Calculated properties

Crystal	Space group	Theory	Result
tetragonal Ag1 As3 Ba2 Pt4	P-4m2, No. 115	r2SCAN meta-GGA	volume of the conventional unit cell 212.6 Å³; number of formula units Z 1
tetragonal Co1 Mg2 Pt1 Sb2	P-4m2, No. 115	HISS	volume of the conventional unit cell (6 atoms) 114.3 Å³; volume per atom 19.05 Å³